DFT results

NaErS<sub>2</sub>(10-14) on SiS<sub>2</sub>(010) by r2SCAN+rVV10 → work of interfacial separation 0.38 J m⁻², smallest cross-interface atomic separation 2.93 Å, interface dipole 0.45 eV
ZnMnCrTe<sub>3</sub> (I4mm) by r2SCAN+rVV10 → D<sub>calc</sub> 6.53 g/cm³, decomposition energy ΔE<sub>d</sub> (compound minus competing phases) 136 meV per atom, cohesive energy of the solid 3.10 eV per atom, electronic DOS g(E<sub>F</sub>) 0.22 per eV per atom
Sc<sub>6</sub>N<sub>5</sub> (C2/m) by r2SCAN → shear modulus μ 137 GPa, modulus of elasticity in tension 325 GPa
SrInAl (Ima2) by r2SCAN → incompressibility 44 GPa
TiNbFe<sub>4</sub>(1 1 0) (F-43m), terminated by a half layer of Fe over TiNbFe<sub>2</sub> by r2SCAN → γ<sub>surf</sub> 2.70 J m⁻²
Pb2Se5 (P1), electrons by HSE06 with spin–orbit coupling → Seebeck coefficient at 600 K and a carrier concentration of 1e+18 cm⁻³ -582 μV/K, Seebeck coefficient at 600 K and a carrier concentration of 1e+19 cm⁻³ -410 μV/K, Seebeck coefficient at 600 K and a carrier concentration of 1e+20 cm⁻³ -222 μV/K, Seebeck coefficient at 600 K and a carrier concentration of 1e+21 cm⁻³ -56 μV/K
α-gadolinium pyrosilicate by r2SCAN → Θ<sub>CW</sub> -5.4 K
CaZn<sub>2</sub>F<sub>6</sub> (C2/m), electron carriers by HSE06 with spin–orbit coupling → Seebeck coefficient at 600 K and a carrier concentration of 1e+18 cm⁻³ -506 μV/K, Seebeck coefficient at 600 K and a carrier concentration of 1e+19 cm⁻³ -310 μV/K, Seebeck coefficient at 600 K and a carrier concentration of 1e+20 cm⁻³ -133 μV/K